- C$_2$Ge$_2$HfSi$_3$ [P3m1]: DFT-PBE volume of the conventional unit cell 122.5 Å³, number of formula units Z 1
- IScTe [F$\bar{4}$3m]: r2SCAN+D4 volume of the conventional unit cell (Z = 16) 1634 Å³
- CrF$_5$V [C2/c]: PBE+U unit cell volume (Z = 4) 398.2 Å³, volume per atom 14.22 Å³
- O$_8$Ti$_3$Zr [Pm]: DFT-PBE volume of the conventional unit cell (12 atoms) 216.5 Å³
- Ti2AlN [P63/mmc]: r2SCAN+rVV10 volume of the unit cell 103.8 Å³, number of atoms in the cell 8
- inverse Heusler CoGeMn$_2$ [F$\bar{4}$3m]: CHGNet 0.3.0 (machine-learned potential) unit cell volume (Z = 4) 189.6 Å³
- AlIn$_2$N$_4$Y [Pm]: SCAN unit cell volume 116.9 Å³, number of atoms in the cell 8
- Cu$_4$MnPt [C2/m]: DFT-r2SCAN volume of the conventional unit cell 152.6 Å³, number of formula units Z 2
- Ti2Ni2GeSi [P21/m]: DFT-PBEsol unit cell volume 157.9 Å³, number of formula units Z 2
- AlGa$_2$InS$_6$ [R3]: DFT-PBEsol volume of the conventional unit cell (hexagonal axes, 30 atoms) 559.9 Å³, volume per atom 18.66 Å³
- hexagonal Cl$_3$CsMg: r2SCAN+U volume of the unit cell (10 atoms) 285.5 Å³, volume per atom 28.55 Å³
- InRbS$_2$ [C2/c]: r2SCAN+rVV10 conventional cell volume (64 atoms) 1884 Å³